DFT results

InGaTe (space group P3m1, no. 156) (under uniaxial strain of -2% in the [0001] direction) was studied in PET-OMAD-S (machine-learned potential), where its lowest optical phonon at the zone centre (negative if imaginary) equals 72.24 cm⁻¹.
Within r2SCAN+U, SrZnVF6 (space group P312, no. 149) is found to have a rms displacement at 298 K (F, c) of 0.139 Å and a rms displacement at 298 K (F, perpendicular to c) of 0.125 Å.
Within r²SCAN, LaTiAs2 (space group R-3m) is found to have an interband ε2 (0.5 eV) of 66, an interband ε2 (0.75 eV) of 16, an interband ε2 (1 eV) of 8.9, an interband ε2 (1.25 eV) of 9.3, an interband ε2 (1.5 eV) of 11 and an interband ε2 (2 eV) of 15.
TiMn2Rh3 (space group P4/mmm, no. 123) was studied in r²SCAN, where its nearest neighbours (Ti–Rh) equals 2.62 Å and its nearest neighbours (Mn–Rh) equals 2.63 Å.